Calculated properties

Sr2GaPO6 [Fm-3m] was studied in DFT-HSE06, where its calculated energy gap equals 2.89 eV. Within r2SCANh, ordered Sc0.75Al0.25N [I4/mmm] is found to have a calculated energy gap of 1.39 eV.